Computed values

| Crystal | Symmetry | Functional | Result |
|---|---|---|---|
| In2Ga2N3Sb | #156 | rev-vdW-DF2 | cell volume 138.1 Å³; number of formula units Z 1 |
| B2 RhFe | Pm-3m | rSCAN | cell volume (2 atoms) 26.72 Å³ |
| Tl2Cr2SnSe6 | #12 | r²SCAN+rVV10 | cell volume (Z = 2) 565.6 Å³ |
| AgH4BiO4 | #10 | MACE-MPA-0+D3(BJ) (machine-learned potential) | cell volume (Z = 1) 111.2 Å³; volume per atom 11.12 Å³ |
| ScHf3Ta2 | P-62m | PBEsol | cell volume (Z = 1) 122.2 Å³ |
| NaS | #225 | PET-OMat-S (machine-learned potential) | cell volume 189.0 Å³; number of atoms in the cell 8; volume per atom 23.63 Å³ |
| GeSiCSn | #156 | MACE-MPA-0 (machine-learned potential) | cell volume 150.8 Å³; number of formula units Z 2 |
| Ti2Rh2GaAl | #187 | optPBE-vdW | cell volume 89.65 Å³; number of formula units Z 1 |
| KAuF6 | #148 | r2SCAN | cell volume (hexagonal axes, Z = 3) 353.0 Å³ |
| In4GaAs5 | #160 | PBEsol | cell volume (hexagonal axes) 814.4 Å³; number of formula units Z 3 |
| Sr2MnPdO6 | #166 | r²SCAN+U | cell volume (hexagonal axes, Z = 6) 743.4 Å³ |
| AuPd3Sn4 | #12 | PBE | cell volume (Z = 2) 349.0 Å³ |
| MgPtTiO4 | #74 | PBEsol | cell volume 331.9 Å³; number of atoms in the cell 28 |
| NbO(AsO4) | #129 | r2SCAN | cell volume 182.4 Å³; number of atoms in the cell 14 |
| CeCo9Ga4 | #140 | r2SCAN | cell volume (56 atoms) 747.0 Å³; volume per atom 13.34 Å³ |
| SrAu2AgZn2 | #12 | r2SCAN | cell volume 247.7 Å³; number of formula units Z 2 |
| Sc2Ag2Cu2InGa | P-4m2 | LDA | cell volume 127.6 Å³; number of formula units Z 1; volume per atom 15.95 Å³ |
| VCo3 | #221 | r²SCAN+rVV10 | cell volume (Z = 1) 41.66 Å³; volume per atom 10.41 Å³ |
| In4AsP3 | Amm2 | r²SCAN+rVV10 | cell volume (16 atoms) 417.9 Å³; volume per atom 26.12 Å³ |
| CsKTa2S6 | #160 | r2SCAN | cell volume (hexagonal axes, 30 atoms) 726.3 Å³ |
| YZrSnC | #164 | PBEsol | cell volume 156.0 Å³; number of atoms in the cell 8 |
| InB4N5 | #119 | PBEsol | cell volume 146.6 Å³; number of atoms in the cell 20 |
| Pt2GeSi | P21/c | PBEsol | cell volume 249.3 Å³; number of formula units Z 4; volume per atom 15.58 Å³ |
| MgZn4Se5 | #139 | PET-OMat-S (machine-learned potential) | cell volume 395.0 Å³; number of formula units Z 2 |